Calculated properties

CGe2Si2Sn (#44) / PBE / unit cell volume (Z = 2) 235.9 Å³
GaAl2N3 (gallium aluminum nitride) (#36) / MACE-MPA-0 (machine-learned potential) / unit cell volume (Z = 4) 264.4 Å³ / volume per atom 11.02 Å³
Pd2AgCu3 (I4/mmm) / BEEF-vdW / unit cell volume 347.6 Å³ / number of formula units Z 4 / volume per atom 14.48 Å³
Fe2Co4PbSi (iron cobalt lead silicide) (#166) / MACE-MPA-0 (machine-learned potential) / unit cell volume (hexagonal axes, Z = 3) 305.1 Å³
MgZr3As (magnesium zirconium arsenide) (#221) / MACE-MPA-0 (machine-learned potential) / unit cell volume 128.0 Å³ / number of formula units Z 1
Na2ScTiO4 (P2/m) / MACE-MPA-0 (machine-learned potential) / unit cell volume (Z = 1) 91.85 Å³
LaInO3 (lanthanum indium oxide) (#74) / PBEsol / unit cell volume (Z = 4) 280.3 Å³
Mg2TaVIr4 (R-3m) / PBE / unit cell volume (hexagonal axes, 24 atoms) 363.4 Å³